First-principles data

GeS (space group R3m, No. 160)
functional: PW91
conventional cell volume (hexagonal axes): 124.8 Å³
number of atoms in the cell: 6

Mg3As2Te2Se4 (space group R-3m, No. 166)
functional: r2SCAN+rVV10
conventional cell volume (hexagonal axes, 33 atoms): 772.2 Å³

A15 Cr3Pt
functional: SevenNet-0 (machine-learned potential)
conventional cell volume (8 atoms): 102.1 Å³
volume per atom: 12.76 Å³

I-Cu2WS4 (space group I-42m)
functional: DFT-r2SCAN
conventional cell volume (14 atoms): 291.2 Å³

Hf2PtPd (space group Amm2, No. 38)
functional: HISS
conventional cell volume: 148.1 Å³
number of formula units Z: 2

Ba3CaGa4 (space group C2/m, No. 12)
functional: DFT-r2SCAN
conventional cell volume: 587.2 Å³
number of formula units Z: 2

GaAl3As3Sb (space group R3m, No. 160)
functional: DFT-r2SCAN
conventional cell volume (hexagonal axes): 585.5 Å³
number of formula units Z: 3

KNaZn2Sb2 (space group P-3m1, No. 164)
functional: DFT-PBEsol
conventional cell volume: 163.9 Å³
number of formula units Z: 1

CaZnGe (space group P4/nmm, No. 129)
functional: DFT-r2SCAN
conventional cell volume (6 atoms): 125.8 Å³

Ge2SiN4 (space group Pm, No. 6)
functional: DFT-PBEsol
conventional cell volume (Z = 2): 165.9 Å³
volume per atom: 11.85 Å³

ordered CdSe0.5Te0.5 (space group R-3m, No. 166)
functional: DFT-PBE
conventional cell volume (hexagonal axes, 12 atoms): 314.9 Å³
volume per atom: 26.24 Å³

ThMnSi (space group Pnma)
functional: DFT-r2SCAN
conventional cell volume: 246.7 Å³
number of formula units Z: 4

NaTlSe2S (space group Cm, No. 8)
functional: DFT-HSE06
conventional cell volume (Z = 2): 295.2 Å³

A15 V3Pt
functional: OFR2
conventional cell volume (8 atoms): 108.1 Å³

BaAg2GeS3Se (space group P21, No. 4)
functional: DFT-PBEsol
conventional cell volume (16 atoms): 378.4 Å³

Ba2SeH2 (space group I4/mmm, No. 139)
functional: PET-OMat-S+D3(BJ) (machine-learned potential)
conventional cell volume (10 atoms): 238.9 Å³

Sc2Se3 (space group C2/m)
functional: r2SCAN+rVV10
conventional cell volume: 475.4 Å³
number of formula units Z: 4
volume per atom: 23.77 Å³

BaSrZrTiO6 (space group P42/mmc, No. 131)
functional: rigid-ion Morse (force field)
conventional cell volume: 268.5 Å³
number of formula units Z: 2
volume per atom: 13.42 Å³

SmMn7O12 (space group Im-3, No. 204)
functional: DFT-r2SCAN
conventional cell volume (Z = 2): 408.8 Å³

AlB2N3 (space group P-6m2)
functional: r2SCAN+D3(BJ)
conventional cell volume: 131.2 Å³
number of formula units Z: 2

Ta2NbRh (space group Fm-3m, No. 225)
functional: DFT-r2SCAN
conventional cell volume: 266.1 Å³
number of formula units Z: 4

Mg3Pd4Sb (space group Im-3m, No. 229)
functional: OFR2
conventional cell volume: 256.5 Å³
number of formula units Z: 2

LiYMo2O8 (space group I-4, No. 82)
functional: DFT-r2SCAN
conventional cell volume (Z = 2): 291.6 Å³

Ce3ZrO8 (space group P4/mmm, No. 123)
functional: DFT-r2SCAN
conventional cell volume: 153.2 Å³
number of atoms in the cell: 12

CrB-type YGe
functional: PET-OMat-S (machine-learned potential)
conventional cell volume: 183.7 Å³
number of formula units Z: 4

Ba3Sc4O9 (space group R-3, No. 148)
functional: DFT-PBEsol
conventional cell volume (hexagonal axes): 677.5 Å³
number of atoms in the cell: 48

Hf2Zr2TiN5 (space group R-3m)
functional: vdW-DF2
conventional cell volume (hexagonal axes): 367.1 Å³
number of formula units Z: 3

CaCoGe (space group P4/nmm, No. 129)
functional: DFT-r2SCAN
conventional cell volume (6 atoms): 114.5 Å³

Co3Al (space group Fm-3m, No. 225)
functional: DFT-PBEsol
conventional cell volume: 175.6 Å³
number of atoms in the cell: 16

AgTlS2 (space group I-42d)
functional: DFT-HSE06
conventional cell volume (Z = 4): 411.8 Å³
volume per atom: 25.74 Å³

RbIO4 (space group I41/a, No. 88)
functional: DFT-r2SCAN
conventional cell volume (24 atoms): 457.0 Å³

NbIn2 (space group P4/mmm, No. 123)
functional: HSEsol
conventional cell volume: 62.52 Å³
number of atoms in the cell: 3
volume per atom: 20.84 Å³